Calculated properties

Q: What does DFT (r2SCAN) give for the (11-21) surface of C40 VSi2 in P6422?
A: The surface energy is 2.05 J/m2.

Task: estimate the RPBE result for a (10-10) slab of InHf$_{3}$N$_{2}$ in P6$_{3}$/mmc, #194.
Answer: H adsorption energy (RPBE) -0.63 eV, S adsorption energy (RPBE) -2.55 eV and RPBE adsorption energy difference E$_{ads}$(H) − E$_{ads}$(S) 1.91 eV

Task: estimate the DFT (r2SCAN) result for BiCd3GaO6 in R3m.
Answer: average volume per atom 15.1 Å^3/atom

Q: What does DFT (r2SCAN) give for Ca$_{2}$Pd in I4/mmm, #139?
A: The average volume per atom is 28.4 Å^3/atom.

Task: estimate the DFT (r2SCAN) result for LaWBO$_{6}$ in P2$_{1}$, #4.
Answer: largest linear electro-optic coefficient 3.83 pm/V, maximum electro-optic figure of merit n³r 28.6 pm/V and maximum electro-optic figure of merit n³r/ε (ε along the field) 1.95 pm/V

Q: What does r2SCAN+rVV10 give for PbV$_{2}$O$_{6}$ in C2/m, #12?
A: The area-normalized exfoliation energy is 49.2 meV/Å², the energy of exfoliation is 77 meV/atom and the exfoliation energy of the unrelaxed monolayer is 67.9 meV/Å².

Q: What does DFT (LDA) give for a Ru-on-Al substitution in cubic AlN in F-43m, #216 (with 3.7% ruthenium) (remark: doubtful: the moment doesn't fit the electron count, so bands are partly filled on this k-mesh)?
A: The cell spin magnetic moment is 0.847 Bohr magnetons and the highest spin magnetic moment among all atomic sites is 0.361 Bohr magnetons.

Task: estimate the r2SCAN with HSE06 band edges result for the Sc vacancy in orthorhombic LaScO$_{3}$ in Pnma, #62 (at the allowed chemical potentials that minimize its formation energy).
Answer: formation energy E$_{f}$ of the defect with charge +3 for a Fermi level at the top of the valence band 2.90 eV, formation energy E$_{f}$ of the defect with charge +2 for a Fermi level at the top of the valence band 3.47 eV, formation energy E$_{f}$ of the defect with charge +1 for a Fermi level at the top of the valence band 4.29 eV, formation energy E$_{f}$ of the defect with charge 0 for a Fermi level at the top of the valence band 5.71 eV, formation energy E$_{f}$ of the defect with charge -1 for a Fermi level at the top of the valence band 7.10 eV and formation energy E$_{f}$ of the defect with charge -3 for a Fermi level at the top of the valence band 9.22 eV